YScAl in P63/mmc by r2SCAN => B0 63 GPa
C₂₆H₂₉HgNO₃ in No. 1 by r2SCAN+rVV10 => Pugh's ductility index (B/G) 2.02, longitudinal sound velocity 3.11 km/s, S-wave velocity VS 1.70 km/s, mean sound velocity vm 1.90 km/s, Debye temperature TD 273 K, amorphous limit of the lattice thermal conductivity 0.84 W/mK
Al1 Au1 Ge1 Se4 in No. 82, temperature: 600, bands: hse06, carriers: holes, doping: 19 by strained cells' stresses (r2SCAN) => longitudinal (P-wave) modulus fed into AMSET 68 GPa
La3 Sc1 in No. 12 by r2SCAN => atomisation energy per atom 3.91 eV atom⁻¹, density 5.70 g/cm³